crystal & space group & system & method & out-of-plane strain normal to (0001) [%] \\
\hline
UCuSn & P6_3/mmc, hexagonal & +1% biaxial strain in the (0001) plane & PBEsol & -0.955 \\
Fe3AlN4 & R3m, rhombohedral & +1.2% biaxial strain in the (0001) plane & PBEsol & -1.275 \\
K2Li2SrP2 & R-3m, rhombohedral & -1% biaxial strain in the (0001) plane & r2SCAN & 5.093 \\
Ni2Ag2In5Bi & P3m1, trigonal & -1.5% biaxial strain in the (0001) plane & r2SCAN & 1.861 \\
CsRb2BiF6 & R3, rhombohedral & +1% biaxial strain in the (0001) plane & r2SCAN & -1.610 \\
GeSi2 & P-3m1, trigonal & +1.2% biaxial strain in the (0001) plane & HSE06 & -0.347 \\
hexagonal Pd2Ge & - & +3% biaxial strain in the (0001) plane & r2SCAN & -5.465 \\
Y8Pd & P-62m, hexagonal & -1.6% biaxial strain in the (0001) plane & r2SCAN & 1.273 \\
ordered GaTe0.5S0.5 & P6_3mc, hexagonal & +1.6% biaxial strain in the (0001) plane & HSE06+D3 & -0.814 \\
NiCo4Ge2 & R-3m, rhombohedral & +1.5% biaxial strain in the (0001) plane & PBEsol & -0.881 \\
CdSnO3 (cadmium metastannate) & R-3c, rhombohedral & +2% biaxial strain in the (0001) plane & r2SCAN & -1.880 \\